DFT results

[r2SCAN] hexagonal Ga2Yb (P6_3/mmc, hexagonal): E above hull = 0.0 meV per atom, cohesive energy of the solid = 3.24 eV atom⁻¹, DOS at the Fermi level = 0.29 per eV per atom, bare Sommerfeld coefficient = 2.07 mJ/(mol K²), ρ_calc = 8.61 g/cc, formation energy E_f calculated with spin–orbit coupling (SOC) = -0.671 eV atom⁻¹
[r2SCAN] tetragonal CuIr2YB (P4/mmm, tetragonal): E above hull = 106 meV per atom, cohesive energy of the solid = 6.27 eV atom⁻¹, DOS at the Fermi level = 0.15 per eV per atom, bare Sommerfeld coefficient = 1.70 mJ/(mol K²), ρ_calc = 12.45 g/cc, formation energy E_f calculated with spin–orbit coupling (SOC) = -0.553 eV atom⁻¹
[r2SCAN] orthorhombic Fe3NbB2 (Cmmm, orthorhombic): E above hull = 242 meV per atom, cohesive energy of the solid = 5.63 eV atom⁻¹, DOS at the Fermi level = 0.64 per eV per atom, bare Sommerfeld coefficient = 9.06 mJ/(mol K²), ρ_calc = 7.64 g/cc
[r2SCAN] SrPt2Be2 (Fddd): E above hull = 0.0 meV per atom, cohesive energy of the solid = 4.97 eV atom⁻¹, DOS at the Fermi level = 0.09 per eV per atom, bare Sommerfeld coefficient = 1.10 mJ/(mol K²), ρ_calc = 9.45 g/cc, formation energy E_f calculated with spin–orbit coupling (SOC) = -0.798 eV atom⁻¹
[r²SCAN+rVV10] amorphous Ta73Al27 oxide (remark: a learned potential made the glass): phonon entropy at room temperature = 2.29 k_B per atom, zero-point vibrational energy (ZPVE) = 76.2 meV per atom
[r2SCAN] rhombohedral HfSc2N2 (R-3m, rhombohedral): E above hull = 81 meV per atom, cohesive energy of the solid = 6.48 eV atom⁻¹, DOS at the Fermi level = 0.37 per eV per atom, bare Sommerfeld coefficient = 4.35 mJ/(mol K²), ρ_calc = 6.95 g/cc, formation energy E_f calculated with spin–orbit coupling (SOC) = -1.676 eV atom⁻¹
[r2SCAN] orthorhombic Al4Au5 (Immm, orthorhombic): E above hull = 88 meV per atom, cohesive energy of the solid = 3.79 eV atom⁻¹, DOS at the Fermi level = 0.22 per eV per atom, bare Sommerfeld coefficient = 4.59 mJ/(mol K²), ρ_calc = 12.22 g/cc, formation energy E_f calculated with spin–orbit coupling (SOC) = -0.318 eV atom⁻¹
[r²SCAN, harmonic] monoclinic Ti5CaSr2Ba2O15 (Pm, monoclinic): upper-to-lower edge frequency ratio of the lowest phonon band gap (r2SCAN, 1 if no gap) = 1.18, zero-point energy (ZPE) calculated with r2SCAN = 59.8 meV per atom, harmonic vibrational entropy at 298 K from r2SCAN = 540 J/(mol K)